Calculated properties

formula & space group & method & cell volume V (20 atoms) [Å³] & volume per atom [Å³] \\
\hline
Sr2Cu2ZrS5 & No. 12 & r2SCAN & 413.8 & 20.69 \\